Simulation summary

FeNaGe3O8 (space group P-1, #2) / PBE+U / unit cell volume (26 atoms): 399.1 Å³
AuCu2AsTe4 (space group I-42m) / r2SCAN+SOC / unit cell volume: 443.7 Å³ / number of atoms in the cell: 16
intermetallic La5AuIn2 (space group I4/mcm, #140) / DFT-r2SCAN / unit cell volume: 1031 Å³ / number of atoms in the cell: 32
lanthanum ruthenium antimonide LaRu4Sb12 (space group Im-3, #204) / DFT-PBE / unit cell volume: 826.5 Å³ / number of formula units Z: 2
intermetallic Fe7Co8Al (space group Pm-3m, #221) / DFT-r2SCAN / unit cell volume (Z = 1): 182.9 Å³
MgCoO2 (space group R-3m) / DFT-r2SCAN / unit cell volume (hexagonal axes, Z = 3): 112.2 Å³
Pd2Sr2GeP (space group P-6m2, #187) / r2SCAN+rVV10 / unit cell volume: 137.6 Å³ / number of formula units Z: 1
CsLuSe2O8 (space group P-3, #147) / DFT-r2SCAN / unit cell volume (12 atoms): 224.2 Å³
Ga2B2As3Sb (space group R3m, #160) / DFT-PBEsol / unit cell volume (hexagonal axes): 458.0 Å³ / number of atoms in the cell: 24
intermetallic PdCu2Ag (space group P4/mmm, #123) / PET-OMAD-S (machine-learned potential) / unit cell volume (Z = 1): 53.92 Å³
AlGa4N3Sb2 (space group R3m, #160) / DFT-PBEsol / unit cell volume (hexagonal axes): 485.4 Å³ / number of formula units Z: 3 / volume per atom: 16.18 Å³
sodium zinc arsenide NaZn4As3 (space group R-3m, #166) / DFT-PBEsol / unit cell volume (hexagonal axes): 477.1 Å³ / number of formula units Z: 3
intermetallic Sr4PtPd (space group C2/m, #12) / PET-OMat-S (machine-learned potential) / unit cell volume (12 atoms): 480.1 Å³ / volume per atom: 40.01 Å³
strontium copper manganese telluride SrCuMnTe3 (space group P21/m, #11) / MACE-MPA-0 (machine-learned potential) / unit cell volume (Z = 2): 337.5 Å³
cesium silver hydride CsAgH3 (space group I4/mmm, #139) / DFT-HSE06 / unit cell volume (20 atoms): 393.1 Å³
GaInSeTe (space group P4/mbm, #127) / DFT-PBE / unit cell volume: 463.3 Å³ / number of formula units Z: 4
arsenic dioxide (space group Pnma, #62) / r2SCAN+rVV10 / unit cell volume: 320.9 Å³ / number of formula units Z: 8
Ta2Cu (space group P4/mmm) / DFT-PBE / unit cell volume: 54.48 Å³ / number of formula units Z: 1
zinc-blende GaP (space group F-43m) / DFT-PBEsol / unit cell volume (Z = 4): 160.6 Å³
PbRbSbCl6 (space group P312, #149) / PBEsol+D3 (remark: doubtful: it relaxed to a cell whose proportions differ from the given one's by over 8%) / unit cell volume: 294.2 Å³ / number of formula units Z: 1 / volume per atom: 32.69 Å³
Cu2SeTe (space group I-42d, #122) / DFT-r2SCAN / unit cell volume: 358.6 Å³ / number of formula units Z: 4 / volume per atom: 22.41 Å³
Lu2Cu2O5 (space group Pna21) / DFT-r2SCAN / unit cell volume (Z = 4): 448.9 Å³
lutetium iron oxide LuFe2O4 (space group P2/m, #10) / r2SCAN+U / unit cell volume: 172.5 Å³ / number of atoms in the cell: 14
barium copper fluoride BaCu3F9 (space group Amm2, #38) / DFT-r2SCAN / unit cell volume: 357.2 Å³ / number of formula units Z: 2
AuPAsBr (space group R3m, #160) / PBE+D3(BJ) / unit cell volume (hexagonal axes): 288.9 Å³ / number of atoms in the cell: 12 / volume per atom: 24.08 Å³
intermetallic ZrAuInSn (space group Pmmm, #47) / SCAN / unit cell volume: 81.81 Å³ / number of atoms in the cell: 4 / volume per atom: 20.45 Å³
cubic cesium lithium molybdate / SevenNet-l3i5 (machine-learned potential) / unit cell volume: 630.2 Å³ / number of formula units Z: 4
Sr5N2SeS (space group Cm) / DFT-HSE06 / unit cell volume (18 atoms): 465.7 Å³
PtZrS2Se2 (space group P-3m1, #164) / rev-vdW-DF2 / unit cell volume (Z = 1): 133.1 Å³
intermetallic NbV2Al (space group I4/mmm, #139) / HSE03 / unit cell volume (16 atoms): 239.6 Å³
SrLuNi8B2 (space group P6/mmm) / DFT-r2SCAN / unit cell volume: 148.3 Å³ / number of atoms in the cell: 12
titanium iron oxide TiFeO3 (space group Amm2, #38) / DFT-PBEsol / unit cell volume: 113.8 Å³ / number of formula units Z: 2